{"compound": "hexagonal B4 Co5 Gd3 Mn6", "space_group": "No. 191", "method": "PBE+U", "unit cell volume [Å³]": 227.2, "number of atoms in the cell": 18, "volume per atom [Å³]": 12.62}
{"compound": "Mg7HgTa4O18", "space_group": "P3", "method": "r²SCAN", "unit cell volume [Å³]": 332.4, "number of formula units Z": 1}
{"compound": "orthorhombic Al1 B3 N3 P1", "space_group": "No. 44", "method": "rev-vdW-DF2", "unit cell volume [Å³]": 240.8, "number of atoms in the cell": 16}
{"compound": "tetragonal Al2 Mo1 Rh1 Ru2", "space_group": "No. 99", "method": "SG4", "unit cell volume (6 atoms) [Å³]": 81.21, "volume per atom [Å³]": 13.53}
{"compound": "orthorhombic Ge1 Te1", "space_group": "No. 63", "method": "r²SCAN+D3(BJ)", "unit cell volume [Å³]": 247.1, "number of formula units Z": 4}
{"compound": "orthorhombic O3 Si1 Zn1", "space_group": "No. 44", "method": "GGA-PBE", "unit cell volume (20 atoms) [Å³]": 181.2}
{"compound": "orthorhombic Cu2 Se2 Te1 Ti1", "space_group": "No. 44", "method": "r²SCAN+rVV10", "unit cell volume [Å³]": 276.6, "number of formula units Z": 2}
{"compound": "cubic Cr1 In1 Rh2", "space_group": "No. 225", "method": "r²SCAN", "unit cell volume (16 atoms) [Å³]": 243.2}
{"compound": "monoclinic Al1 O4 Ta1", "space_group": "No. 12", "method": "SevenNet-l3i5+D3(BJ) (machine-learned potential)", "unit cell volume (24 atoms) [Å³]": 286.4}
{"compound": "tetragonal Fe2 Ni2 Pt5 Si1", "space_group": "No. 123", "method": "PET-OMat-S (machine-learned potential)", "unit cell volume (Z = 1) [Å³]": 137.8, "volume per atom [Å³]": 13.78}
{"compound": "LaIn2", "space_group": "Imma", "method": "GGA-PBEsol", "unit cell volume (12 atoms) [Å³]": 327.4, "volume per atom [Å³]": 27.28}
{"compound": "rhombohedral Al2 Sc1 Se4", "space_group": "No. 166", "method": "vdW-DF-cx", "unit cell volume (hexagonal axes, Z = 3) [Å³]": 499.6}